DFT results

B1 ScAs / DFT-PBEsol / volume of the unit cell 158.3 Å³ / number of formula units Z 4